lutetium gallium oxide LuGaO3 in #185, conduction electrons; r²SCAN + spin-orbit coupling; Seebeck coefficient at 600 K (doping 1e+18 per cm³) -454 μV/K; Seebeck coefficient at 600 K (doping 1e+19 per cm³) -261 μV/K; Seebeck coefficient at 600 K (doping 1e+20 per cm³) -103 μV/K
MgGa2Se4 in I-4, electrons; r²SCAN + spin-orbit coupling; Seebeck coefficient at 600 K (doping 1e+18 per cm³) -391 μV/K; Seebeck coefficient at 600 K (doping 1e+19 per cm³) -203 μV/K; Seebeck coefficient at 600 K (doping 1e+20 per cm³) -73 μV/K
Ca6 Se1 Te5 in #12, conduction electrons; r²SCAN + spin-orbit coupling; Seebeck coefficient at 600 K (doping 1e+18 per cm³) -578 μV/K; Seebeck coefficient at 600 K (doping 1e+19 per cm³) -381 μV/K; Seebeck coefficient at 600 K (doping 1e+20 per cm³) -192 μV/K; Seebeck coefficient at 600 K (doping 1e+21 per cm³) -54 μV/K
As3 O9 Y1 in #9, p-type carriers; r²SCAN + spin-orbit coupling (remark: The holes are so heavy that they may hop rather than move in bands, which the calculation assumes); Seebeck coefficient at 600 K (doping 1e+18 per cm³) 768 μV/K; Seebeck coefficient at 600 K (doping 1e+19 per cm³) 570 μV/K; Seebeck coefficient at 600 K (doping 1e+20 per cm³) 371 μV/K; Seebeck coefficient at 600 K (doping 1e+21 per cm³) 171 μV/K
F4 Te1 in #19, p-type carriers; HSE06 + spin-orbit coupling; Seebeck coefficient at 600 K (doping 1e+18 per cm³) 732 μV/K; Seebeck coefficient at 600 K (doping 1e+19 per cm³) 534 μV/K; Seebeck coefficient at 600 K (doping 1e+20 per cm³) 337 μV/K; Seebeck coefficient at 600 K (doping 1e+21 per cm³) 152 μV/K
Na4P2S6 in C2/m, electrons; r²SCAN + spin-orbit coupling; Seebeck coefficient at 600 K (doping 1e+18 per cm³) -582 μV/K; Seebeck coefficient at 600 K (doping 1e+19 per cm³) -385 μV/K; Seebeck coefficient at 600 K (doping 1e+20 per cm³) -206 μV/K; Seebeck coefficient at 600 K (doping 1e+21 per cm³) -74 μV/K
indium iodide InI in #63, conduction electrons; HSE06 + spin-orbit coupling; Seebeck coefficient at 600 K (doping 1e+18 per cm³) -463 μV/K; Seebeck coefficient at 600 K (doping 1e+19 per cm³) -270 μV/K; Seebeck coefficient at 600 K (doping 1e+20 per cm³) -112 μV/K
ZnTa2N4 in Fd-3m, electrons; HSE06 + spin-orbit coupling; Seebeck coefficient at 600 K (doping 1e+18 per cm³) -472 μV/K; Seebeck coefficient at 600 K (doping 1e+19 per cm³) -278 μV/K; Seebeck coefficient at 600 K (doping 1e+20 per cm³) -113 μV/K
Al12 Ca1 O27 Si4 in #147, p-type carriers; r²SCAN + spin-orbit coupling (remark: The holes are so heavy that they may hop rather than move in bands, which the calculation assumes); Seebeck coefficient at 600 K (doping 1e+18 per cm³) 850 μV/K; Seebeck coefficient at 600 K (doping 1e+19 per cm³) 651 μV/K; Seebeck coefficient at 600 K (doping 1e+20 per cm³) 453 μV/K; Seebeck coefficient at 600 K (doping 1e+21 per cm³) 255 μV/K
barium indium aluminum fluoride BaInAlF6 in #156, p-type carriers; r²SCAN + spin-orbit coupling; Seebeck coefficient at 600 K (doping 1e+18 per cm³) 785 μV/K; Seebeck coefficient at 600 K (doping 1e+19 per cm³) 587 μV/K; Seebeck coefficient at 600 K (doping 1e+20 per cm³) 389 μV/K; Seebeck coefficient at 600 K (doping 1e+21 per cm³) 196 μV/K
lead selenide Pb2Se5 in #1, p-type carriers; r²SCAN + spin-orbit coupling (remark: The undoped crystal's own electrons and holes change the coefficient by 10 μV/K or more up to 10¹⁸ per cm³ at 300 K, up to 10¹⁹ at 600 K and up to 10²⁰ at 900 K, and the second set's often at heavier doping and lower temperature too. Those values, of which some even have their sign reversed, hang on the gap, and on giving electrons and holes the same relaxation time. r2SCAN usually makes a gap too narrow. HSE06 gives these bands a gap of 0.59 eV); Seebeck coefficient at 600 K (doping 1e+18 per cm³) -128 μV/K; Seebeck coefficient at 600 K (doping 1e+19 per cm³) 73 μV/K; Seebeck coefficient at 600 K (doping 1e+20 per cm³) 205 μV/K; Seebeck coefficient at 600 K (doping 1e+21 per cm³) 101 μV/K
Ag2 O5 Si2 in #60, conduction electrons; HSE06 + spin-orbit coupling; Seebeck coefficient at 600 K (doping 1e+18 per cm³) -522 μV/K; Seebeck coefficient at 600 K (doping 1e+19 per cm³) -326 μV/K; Seebeck coefficient at 600 K (doping 1e+20 per cm³) -145 μV/K; Seebeck coefficient at 600 K (doping 1e+21 per cm³) -41 μV/K
bismuth copper tungsten oxide BiCuW2O8 in #2, p-type carriers; r²SCAN + spin-orbit coupling (remark: The undoped crystal's own electrons and holes change the coefficient by 10 μV/K or more up to 10¹⁸ per cm³ at 600 K and up to 10¹⁹ at 900 K, and the second set's often at heavier doping and lower temperature too. Those values, of which some even have their sign reversed, hang on the gap, and on giving electrons and holes the same relaxation time. r2SCAN usually makes a gap too narrow. HSE06 gives these bands a gap of 1.81 eV; The holes are so heavy that they may hop rather than move in bands, which the calculation assumes); Seebeck coefficient at 600 K (doping 1e+18 per cm³) 719 μV/K; Seebeck coefficient at 600 K (doping 1e+19 per cm³) 574 μV/K; Seebeck coefficient at 600 K (doping 1e+20 per cm³) 375 μV/K; Seebeck coefficient at 600 K (doping 1e+21 per cm³) 176 μV/K
lead niobium sulfide PbNb3S6 in #193, p-type carriers; HSE06 + spin-orbit coupling; Seebeck coefficient at 600 K (doping 1e+18 per cm³) 23 μV/K; Seebeck coefficient at 600 K (doping 1e+19 per cm³) 23 μV/K; Seebeck coefficient at 600 K (doping 1e+20 per cm³) 23 μV/K; Seebeck coefficient at 600 K (doping 1e+21 per cm³) 18 μV/K
strontium gallium niobium oxide Sr2GaNbO6 in #87, conduction electrons; r²SCAN + spin-orbit coupling; Seebeck coefficient at 600 K (doping 1e+18 per cm³) -798 μV/K; Seebeck coefficient at 600 K (doping 1e+19 per cm³) -600 μV/K; Seebeck coefficient at 600 K (doping 1e+20 per cm³) -402 μV/K; Seebeck coefficient at 600 K (doping 1e+21 per cm³) -212 μV/K
Li2 O6 Sn1 Te1 in #34, p-type carriers; r²SCAN + spin-orbit coupling; Seebeck coefficient at 600 K (doping 1e+18 per cm³) 745 μV/K; Seebeck coefficient at 600 K (doping 1e+19 per cm³) 546 μV/K; Seebeck coefficient at 600 K (doping 1e+20 per cm³) 349 μV/K; Seebeck coefficient at 600 K (doping 1e+21 per cm³) 161 μV/K
C26H32N4O8Zn in #2, conduction electrons; r²SCAN + spin-orbit coupling; Seebeck coefficient at 600 K (doping 1e+18 per cm³) -725 μV/K; Seebeck coefficient at 600 K (doping 1e+19 per cm³) -526 μV/K; Seebeck coefficient at 600 K (doping 1e+20 per cm³) -327 μV/K; Seebeck coefficient at 600 K (doping 1e+21 per cm³) -122 μV/K
cation-ordered rock-salt Li3NbO4, conduction electrons; r²SCAN + spin-orbit coupling; Seebeck coefficient at 600 K (doping 1e+18 per cm³) -721 μV/K; Seebeck coefficient at 600 K (doping 1e+19 per cm³) -522 μV/K; Seebeck coefficient at 600 K (doping 1e+20 per cm³) -326 μV/K; Seebeck coefficient at 600 K (doping 1e+21 per cm³) -138 μV/K
Ge2 Mg1 O6 Zn1 in #15, p-type carriers; r²SCAN + spin-orbit coupling; Seebeck coefficient at 600 K (doping 1e+18 per cm³) 837 μV/K; Seebeck coefficient at 600 K (doping 1e+19 per cm³) 639 μV/K; Seebeck coefficient at 600 K (doping 1e+20 per cm³) 440 μV/K; Seebeck coefficient at 600 K (doping 1e+21 per cm³) 243 μV/K
CsB9H14 in P-1, electrons; HSE06 + spin-orbit coupling; Seebeck coefficient at 600 K (doping 1e+18 per cm³) -727 μV/K; Seebeck coefficient at 600 K (doping 1e+19 per cm³) -528 μV/K; Seebeck coefficient at 600 K (doping 1e+20 per cm³) -330 μV/K; Seebeck coefficient at 600 K (doping 1e+21 per cm³) -132 μV/K
Y3CuO6 in P-1, electrons; HSE06 + spin-orbit coupling; Seebeck coefficient at 600 K (doping 1e+18 per cm³) -710 μV/K; Seebeck coefficient at 600 K (doping 1e+19 per cm³) -512 μV/K; Seebeck coefficient at 600 K (doping 1e+20 per cm³) -314 μV/K; Seebeck coefficient at 600 K (doping 1e+21 per cm³) -125 μV/K
thallium phosphide TlP5 in #26, p-type carriers; r²SCAN + spin-orbit coupling (remark: The undoped crystal's own electrons and holes change the coefficient by 10 μV/K or more up to 10¹⁸ per cm³ at 900 K, and the second set's often at heavier doping and lower temperature too. Those values hang on the gap, and on giving electrons and holes the same relaxation time. r2SCAN usually makes a gap too narrow. HSE06 gives these bands a gap of 1.67 eV); Seebeck coefficient at 600 K (doping 1e+18 per cm³) 725 μV/K; Seebeck coefficient at 600 K (doping 1e+19 per cm³) 526 μV/K; Seebeck coefficient at 600 K (doping 1e+20 per cm³) 330 μV/K; Seebeck coefficient at 600 K (doping 1e+21 per cm³) 147 μV/K
C3 N6 Sc2 in #12, conduction electrons; r²SCAN + spin-orbit coupling; Seebeck coefficient at 600 K (doping 1e+18 per cm³) -663 μV/K; Seebeck coefficient at 600 K (doping 1e+19 per cm³) -465 μV/K; Seebeck coefficient at 600 K (doping 1e+20 per cm³) -267 μV/K; Seebeck coefficient at 600 K (doping 1e+21 per cm³) -80 μV/K
arsenopyrite-type FeSbS, conduction electrons; r²SCAN + spin-orbit coupling (remark: The undoped crystal's own electrons and holes change the coefficient by 10 μV/K or more up to 10¹⁸ per cm³ at 600 K and up to 10²⁰ at 900 K, and the second set's often at heavier doping and lower temperature too. Those values hang on the gap, and on giving electrons and holes the same relaxation time. r2SCAN usually makes a gap too narrow); Seebeck coefficient at 600 K (doping 1e+18 per cm³) -622 μV/K; Seebeck coefficient at 600 K (doping 1e+19 per cm³) -636 μV/K; Seebeck coefficient at 600 K (doping 1e+20 per cm³) -441 μV/K; Seebeck coefficient at 600 K (doping 1e+21 per cm³) -245 μV/K
melilite-type Ba2MgGe2O7, p-type carriers; HSE06 + spin-orbit coupling (remark: The holes are so heavy that they may hop rather than move in bands, which the calculation assumes); Seebeck coefficient at 600 K (doping 1e+18 per cm³) 841 μV/K; Seebeck coefficient at 600 K (doping 1e+19 per cm³) 643 μV/K; Seebeck coefficient at 600 K (doping 1e+20 per cm³) 444 μV/K; Seebeck coefficient at 600 K (doping 1e+21 per cm³) 246 μV/K
magnesium mercury selenide MgHg3Se4 in #121, conduction electrons; HSE06 + spin-orbit coupling; Seebeck coefficient at 600 K (doping 1e+18 per cm³) -261 μV/K; Seebeck coefficient at 600 K (doping 1e+19 per cm³) -106 μV/K
B1 N1 in #194, conduction electrons; r²SCAN + spin-orbit coupling; Seebeck coefficient at 600 K (doping 1e+18 per cm³) -648 μV/K; Seebeck coefficient at 600 K (doping 1e+19 per cm³) -450 μV/K; Seebeck coefficient at 600 K (doping 1e+20 per cm³) -256 μV/K; Seebeck coefficient at 600 K (doping 1e+21 per cm³) -95 μV/K
CdH10C8O12 in #2, conduction electrons; HSE06 + spin-orbit coupling; Seebeck coefficient at 600 K (doping 1e+18 per cm³) -727 μV/K; Seebeck coefficient at 600 K (doping 1e+19 per cm³) -528 μV/K; Seebeck coefficient at 600 K (doping 1e+20 per cm³) -329 μV/K; Seebeck coefficient at 600 K (doping 1e+21 per cm³) -120 μV/K
scandium niobium oxide Sc11Nb3O24 in #1, p-type carriers; r²SCAN + spin-orbit coupling; Seebeck coefficient at 600 K (doping 1e+18 per cm³) 775 μV/K; Seebeck coefficient at 600 K (doping 1e+19 per cm³) 577 μV/K; Seebeck coefficient at 600 K (doping 1e+20 per cm³) 379 μV/K; Seebeck coefficient at 600 K (doping 1e+21 per cm³) 186 μV/K
yttrium gallium telluride YGaTe3 in #40, conduction electrons; HSE06 + spin-orbit coupling; Seebeck coefficient at 600 K (doping 1e+18 per cm³) -454 μV/K; Seebeck coefficient at 600 K (doping 1e+19 per cm³) -262 μV/K; Seebeck coefficient at 600 K (doping 1e+20 per cm³) -122 μV/K; Seebeck coefficient at 600 K (doping 1e+21 per cm³) -55 μV/K
Cd2 S1 Se2 Zn1 in #36, p-type carriers; HSE06 + spin-orbit coupling; Seebeck coefficient at 600 K (doping 1e+18 per cm³) 599 μV/K; Seebeck coefficient at 600 K (doping 1e+19 per cm³) 403 μV/K; Seebeck coefficient at 600 K (doping 1e+20 per cm³) 221 μV/K; Seebeck coefficient at 600 K (doping 1e+21 per cm³) 87 μV/K
B2 ScIr, conduction electrons; HSE06 + spin-orbit coupling; Seebeck coefficient at 600 K (doping 1e+18 per cm³) 27 μV/K; Seebeck coefficient at 600 K (doping 1e+19 per cm³) 27 μV/K; Seebeck coefficient at 600 K (doping 1e+20 per cm³) 24 μV/K; Seebeck coefficient at 600 K (doping 1e+21 per cm³) -48 μV/K